[r2SCAN] LaPt4Zn6 (space group P-6m2): hyperbolic window width = 0.00 eV, mean interband ε″ (800–2500 nm) = 67
[HSE06] AgYCaGe (space group F-43m, #216): calculated band gap = 0.00 eV
[r2SCAN] AlB2-type YB2 (space group P6/mmm), at 300 K: phonon frequency at which cumulative κ_lat reaches 50% of the total = 135 cm^-1, phonon frequency at which cumulative κ_lat reaches 90% of the total = 209 cm^-1
[HSE06] BiGeSbO6 (space group P312, #149): calculated direct gap Eg^dir = 4.18 eV, calculated electronic band gap Eg with SOC included = 3.19 eV, calculated minimum direct band gap with spin-orbit coupling = 3.49 eV
[HSE06+D3(BJ)] Hf3SSe3Te2 (space group Cm, #8): calculated direct gap Eg,dir = 0.714 eV
[r2SCAN] BaSrSn3O8 (space group Cm): volumetric mass density = 5.789 g cm⁻³, ⟨dNN⟩ = 2.135 Å, a-axis lattice constant = 12.25 Å, lattice constant b = 6.483 Å, lattice parameter c = 5.456 Å, lattice parameter β (conventional cell) = 110.2 deg
[HSE06] Ba3Fe2ZrO9 (space group P-3m1): calculated energy gap for one spin direction = 2.58 eV
[WC] RuTi2Hf2 (space group R-3m, #166): density of states within about 0.2 eV of the Fermi energy = 0.732 states/eV per atom
[r2SCAN] AlPd15Hf4 (space group P4/mmm, #123): formation energy per atom = -0.84 eV atom⁻¹
[r2SCAN] Ir3TiY2 (space group P63/mmc, #194): bare conduction-electron plasma energy Ep = 2.86 eV, smallest principal Drude plasma energy ħω_p = 2.03 eV, lowest plasmon energy = 12.94 eV, opaque-surface solar absorptance α_sol = 44 %, VLT (10 nm film) = 21 %, hyperbolic window width = 0.00 eV
[r2SCAN] VTi15Si16 (space group Cm, #8): B0 = 157 GPa
[DD-RSH-CAM] cubic indium arsenide (space group F-43m, #216), Te atom occupying an As lattice site (Te_As): ε(+1/0) − Ev = 0.47 eV, Ec − ε(+1/0) = 0.00 eV